Calculations on the (010) surface plane of YCu4Si2 [Cmmm, orthorhombic] with r2SCAN meta-GGA (remark: on (010)) yield a r2SCAN H2(g) dissociative chemisorption barrier of 0 eV.